Simulation summary

With r²SCAN+rVV10 with HSE06 band edges, we obtain for Heusler Co<sub>2</sub>MnSn(110) on an orthorhombic Sc<sub>2</sub>Te<sub>3</sub>(001) substrate (remark: this method failed a lab check: a barrier's change between two metals on one substrate) an electron barrier of 0.0927 eV and a hole barrier of 0.236 eV.
Calculations on P63/mmc Zr2InN(0001) on Pbcm CaNb2O4(010) with r²SCAN+rVV10 with HSE06 band edges (remark: this method failed a lab check: a barrier's change between two metals on one substrate) yield an electron barrier of 2.07 eV and a hole barrier of 0.03 eV.
Calculations on tetragonal ZrAl<sub>3</sub>(001) on a cubic ZnS(110) substrate with r²SCAN+rVV10 with HSE06 band edges (remark: this method failed a lab check: a barrier's change between two metals on one substrate) yield an electron barrier of 1.22 eV and a hole barrier of 2.18 eV.
With r²SCAN with HSE06 band edges, we obtain for BaSi on Si(110) (remark: this method failed its lab check) an electron barrier of 0.47 eV and a hole barrier of 0.65 eV.